Simulation summary

Crystal; Symmetry; Functional; Result; experiment
Ag3Pt3Te8; R-3m; r2SCAN+rVV10; "E_above_hull 110 meV atom⁻¹; atomisation energy per atom 3.61 eV per atom; N(EF) 0.57 per eV per atom; bare Sommerfeld coefficient 18.8 mJ/(mol K²); crystal density 8.45 g/cm3; formation enthalpy with spin-orbit coupling -0.174 eV per atom"; -
Ba3Zn4Sn2; #12; r²SCAN; "E_above_hull 65 meV atom⁻¹; atomisation energy per atom 2.53 eV per atom; N(EF) 0.43 per eV per atom; bare Sommerfeld coefficient 9.18 mJ/(mol K²); crystal density 5.47 g/cm3; formation enthalpy with spin-orbit coupling -0.470 eV per atom"; -
Sc4HfP5; #71; r²SCAN; "E_above_hull 5 meV atom⁻¹; atomisation energy per atom 5.60 eV per atom; N(EF) 0.18 per eV per atom; bare Sommerfeld coefficient 4.2 mJ/(mol K²); crystal density 4.60 g/cm3; formation enthalpy with spin-orbit coupling -1.662 eV per atom"; -
Y3RuI3; P21/m; r2SCAN+rVV10; "E_above_hull 0.0 meV atom⁻¹; atomisation energy per atom 4.58 eV per atom; N(EF) 0.28 per eV per atom; bare Sommerfeld coefficient 4.55 mJ/(mol K²); crystal density 5.63 g/cm3; formation enthalpy with spin-orbit coupling -1.131 eV per atom"; -
Sc4Pd4Pt5; I4/m; r²SCAN; "E_above_hull 50 meV atom⁻¹; atomisation energy per atom 5.72 eV per atom; N(EF) 0.37 per eV per atom; bare Sommerfeld coefficient 11.3 mJ/(mol K²); crystal density 12.4 g/cm3; formation enthalpy with spin-orbit coupling -1.004 eV per atom"; -
Sn3Te2S; #15; r2SCAN+rVV10; "E_above_hull 68 meV atom⁻¹; atomisation energy per atom 3.38 eV per atom; N(EF) 0.002 per eV per atom; bare Sommerfeld coefficient 0.030 mJ/(mol K²); crystal density 6.09 g/cm3; formation enthalpy with spin-orbit coupling -0.282 eV per atom"; -
Ti2Rh5Si; Pbam; r²SCAN; "E_above_hull 0.0 meV atom⁻¹; atomisation energy per atom 6.10 eV per atom; N(EF) 0.42 per eV per atom; bare Sommerfeld coefficient 8.00 mJ/(mol K²); crystal density 9.68 g/cm3"; -
CuNiMnSe3; #11; r2SCAN+rVV10; "E_above_hull 101 meV atom⁻¹; atomisation energy per atom 3.84 eV per atom; N(EF) 0.45 per eV per atom; bare Sommerfeld coefficient 6.36 mJ/(mol K²); crystal density 5.99 g/cm3"; -
SrZnSi; P63/mmc; r²SCAN; "E_above_hull 0.0 meV atom⁻¹; atomisation energy per atom 3.16 eV per atom; N(EF) 0.17 per eV per atom; bare Sommerfeld coefficient 1.23 mJ/(mol K²); crystal density 4.21 g/cm3"; density 4.13 g/cm³ (Ni2In type, direct density measurement)
Hf2ZrCu9; #166; r²SCAN; "E_above_hull 75 meV atom⁻¹; atomisation energy per atom 4.56 eV per atom; N(EF) 0.70 per eV per atom; bare Sommerfeld coefficient 19.8 mJ/(mol K²); crystal density 10.05 g/cm3; formation enthalpy with spin-orbit coupling -0.101 eV per atom"; -
ZnSn4Sb5; #160; r2SCAN+rVV10; "E_above_hull 129 meV atom⁻¹; atomisation energy per atom 2.86 eV per atom; N(EF) 0.26 per eV per atom; bare Sommerfeld coefficient 6.2 mJ/(mol K²); crystal density 5.47 g/cm3; formation enthalpy with spin-orbit coupling 0.089 eV per atom"; -
BaLaCu2As2; P-3m1; r²SCAN; "E_above_hull 82 meV atom⁻¹; atomisation energy per atom 4.23 eV per atom; N(EF) 0.55 per eV per atom; bare Sommerfeld coefficient 7.74 mJ/(mol K²); crystal density 6.59 g/cm3"; -